Simulation summary

V4FeRu [P4/mmm] / r2SCAN meta-GGA / mean net atomic charge of V from Bader analysis 0.53 e / mean net atomic charge of Fe from Bader analysis -0.86 e / mean net atomic charge of Ru from Bader analysis -1.27 e
ScCrF6 [Fm-3m] / r2SCAN+U / mean net atomic charge of Sc from Bader analysis 2.29 e / mean net atomic charge of Cr from Bader analysis 2.12 e / mean net atomic charge of F from Bader analysis -0.74 e
C14H12Br2S3 [P21212] / r2SCAN+rVV10 / mean net atomic charge of C from Bader analysis -0.04 e / mean net atomic charge of H from Bader analysis 0.07 e / mean net atomic charge of S from Bader analysis -0.03 e / mean net atomic charge of Br from Bader analysis -0.12 e
BiAsO3 [P2_1/c] / r2SCAN meta-GGA / mean net atomic charge of Bi from Bader analysis 1.96 e / mean net atomic charge of As from Bader analysis 1.74 e / mean net atomic charge of O from Bader analysis -1.24 e